* lead(IV) oxide (PbO2) (#62): r²SCAN energy above hull 65 meV/atom, cohesive energy 3.73 eV/atom, states at Fermi level 0.015 per eV per atom, unenhanced Sommerfeld coefficient 0.12 mJ/(mol K²), density 9.93 g/cm³, formation energy with spin-orbit coupling -0.813 eV/atom [observed: PbO2 (P42/mnm): cohesive energy 970.7 kJ/mol (298 K), density 9.4 g/cm³ (298 K); PbO2 (tetragonal, P42/mnm): formation enthalpy -0.9584 eV/atom (298 K)]
* Ca5In3 (I4/mcm): r²SCAN energy above hull 26 meV/atom, cohesive energy 2.67 eV/atom, states at Fermi level 0.72 per eV per atom, unenhanced Sommerfeld coefficient 13.60 mJ/(mol K²), density 3.44 g/cm³
* Ba2ZnGe3 (Fmmm): r²SCAN energy above hull 19 meV/atom, cohesive energy 3.47 eV/atom, states at Fermi level 0.47 per eV per atom, unenhanced Sommerfeld coefficient 6.60 mJ/(mol K²), density 5.63 g/cm³
* La-Mg-Pd compound LaMg₉Pd₂ (#141): r²SCAN energy above hull 27 meV/atom, cohesive energy 2.60 eV/atom, states at Fermi level 0.62 per eV per atom, unenhanced Sommerfeld coefficient 17.4 mJ/(mol K²), density 3.65 g/cm³
* Ti-Pd-Cu compound Ti₂Pd₃Cu₂ (#12): r²SCAN energy above hull 50 meV/atom, cohesive energy 4.66 eV/atom, states at Fermi level 0.53 per eV per atom, unenhanced Sommerfeld coefficient 8.75 mJ/(mol K²), density 9.11 g/cm³
* Bi2FeSbO8 (Cmmm): r2SCAN+U energy above hull 124 meV/atom, states at Fermi level 0.22 per eV per atom, unenhanced Sommerfeld coefficient 6.1 mJ/(mol K²), density 7.60 g/cm³, formation energy with spin-orbit coupling -1.250 eV/atom
* TiVInC (titanium vanadium indium carbide) (#186): r²SCAN energy above hull 4 meV/atom, cohesive energy 5.45 eV/atom, states at Fermi level 0.49 per eV per atom, unenhanced Sommerfeld coefficient 4.60 mJ/(mol K²), density 6.63 g/cm³
* Ca-Ni-Al compound Ca₂Ni₂Al (#15): r²SCAN energy above hull 35 meV/atom, cohesive energy 3.70 eV/atom, states at Fermi level 0.45 per eV per atom, unenhanced Sommerfeld coefficient 5.25 mJ/(mol K²), density 3.83 g/cm³
* Ca2Pd4Sn3As (P-4m2): r²SCAN energy above hull 108 meV/atom, cohesive energy 4.00 eV/atom, states at Fermi level 0.46 per eV per atom, unenhanced Sommerfeld coefficient 10.8 mJ/(mol K²), density 7.15 g/cm³, formation energy with spin-orbit coupling -0.676 eV/atom
* AsGeTe₂Th₄ (#10): r2SCAN+rVV10 energy above hull 0.0 meV/atom, cohesive energy 6.00 eV/atom, states at Fermi level 0.70 per eV per atom, unenhanced Sommerfeld coefficient 13.12 mJ/(mol K²), density 9.36 g/cm³, formation energy with spin-orbit coupling -1.304 eV/atom
* Ta-Pt compound TaPt₃ (#59): r²SCAN energy above hull 0.0 meV/atom, cohesive energy 7.01 eV/atom, states at Fermi level 0.50 per eV per atom, unenhanced Sommerfeld coefficient 4.68 mJ/(mol K²), density 20.4 g/cm³, formation energy with spin-orbit coupling -0.746 eV/atom
* Ca-Au-Bi compound CaAu₉Bi₂ (#194): r²SCAN energy above hull 34 meV/atom, cohesive energy 3.32 eV/atom, states at Fermi level 0.31 per eV per atom, unenhanced Sommerfeld coefficient 8.9 mJ/(mol K²), density 14.61 g/cm³, formation energy with spin-orbit coupling -0.183 eV/atom
* Mg6RhAg (I4/mmm): r²SCAN energy above hull 40 meV/atom, cohesive energy 2.53 eV/atom, states at Fermi level 0.32 per eV per atom, unenhanced Sommerfeld coefficient 6.00 mJ/(mol K²), density 3.87 g/cm³
* Y-Cu-Al compound Y₃Cu₂Al₉ (#71): r²SCAN energy above hull 26 meV/atom, cohesive energy 4.20 eV/atom, states at Fermi level 0.26 per eV per atom, unenhanced Sommerfeld coefficient 8.5 mJ/(mol K²), density 4.13 g/cm³
* Ru-Rh-Pt compound Ru₂Rh₃Pt (#63): r²SCAN energy above hull 44 meV/atom, cohesive energy 5.75 eV/atom, states at Fermi level 1.08 per eV per atom, unenhanced Sommerfeld coefficient 15.30 mJ/(mol K²), density 14.04 g/cm³, formation energy with spin-orbit coupling 0.014 eV/atom
* BaAu10In (Pmmm): r²SCAN energy above hull 38 meV/atom, cohesive energy 3.48 eV/atom, states at Fermi level 0.35 per eV per atom, unenhanced Sommerfeld coefficient 9.8 mJ/(mol K²), density 14.37 g/cm³, formation energy with spin-orbit coupling -0.257 eV/atom
* Ni₃Sn₂Se₂ (nickel tin selenide) (#166): r²SCAN energy above hull 67 meV/atom, cohesive energy 3.91 eV/atom, states at Fermi level 0.52 per eV per atom, unenhanced Sommerfeld coefficient 8.68 mJ/(mol K²), density 7.80 g/cm³, formation energy with spin-orbit coupling -0.258 eV/atom
* HfZrMn4 (R3m): r²SCAN energy above hull 41 meV/atom, cohesive energy 4.30 eV/atom, states at Fermi level 0.76 per eV per atom, unenhanced Sommerfeld coefficient 10.68 mJ/(mol K²), density 8.41 g/cm³, formation energy with spin-orbit coupling -0.143 eV/atom
* Zr-Ni-Cu-In compound Zr₂Ni₃CuIn₂ (#156): r²SCAN energy above hull 20 meV/atom, cohesive energy 4.64 eV/atom, states at Fermi level 0.52 per eV per atom, unenhanced Sommerfeld coefficient 9.76 mJ/(mol K²), density 8.40 g/cm³
* Mg-Mn-Pt compound Mg₂MnPt₃ (#65): r²SCAN energy above hull 18 meV/atom, cohesive energy 4.79 eV/atom, states at Fermi level 0.22 per eV per atom, unenhanced Sommerfeld coefficient 3.12 mJ/(mol K²), density 12.5 g/cm³, formation energy with spin-orbit coupling -0.809 eV/atom
* Y-Zr compound YZr₅ (#189): r²SCAN energy above hull 48 meV/atom, cohesive energy 5.38 eV/atom, states at Fermi level 0.69 per eV per atom, unenhanced Sommerfeld coefficient 9.78 mJ/(mol K²), density 6.11 g/cm³
* Ca2Zn4Al3 (Cmce): r²SCAN energy above hull 95 meV/atom, cohesive energy 2.55 eV/atom, states at Fermi level 0.34 per eV per atom, unenhanced Sommerfeld coefficient 7.20 mJ/(mol K²), density 4.10 g/cm³
* NP₃Se₄Y₈ (#166): r²SCAN energy above hull 58 meV/atom, cohesive energy 5.61 eV/atom, states at Fermi level 0.31 per eV per atom, unenhanced Sommerfeld coefficient 11.7 mJ/(mol K²), density 5.26 g/cm³
* Ca₃MnN₄ (calcium manganese nitride) (#31): r²SCAN energy above hull 111 meV/atom, cohesive energy 4.43 eV/atom, states at Fermi level 0.33 per eV per atom, unenhanced Sommerfeld coefficient 6.16 mJ/(mol K²), density 3.11 g/cm³